Compound & Functional & Remark & Calculated Eg including tail states [eV] \\
\hline
amorphous Al2O3–SiO2–TiO2 (53.8 mol% Al2O3, 36.9 mol% SiO2, 9.2 mol% TiO2) & HSE & a learned potential made the glass & 4.746 \\
amorphous Si0.5Ta0.44Ti0.06O1.9N0.21 & HSE & a learned potential made the glass & 4.384 \\
amorphous Al2O3–SiO2 (47.1 mol% Al2O3, 52.9 mol% SiO2) & HSE & a learned potential made the glass & 5.544 \\
amorphous Si0.93Ti0.07O1.26N0.49 & HSE & a learned potential made the glass & 3.625 \\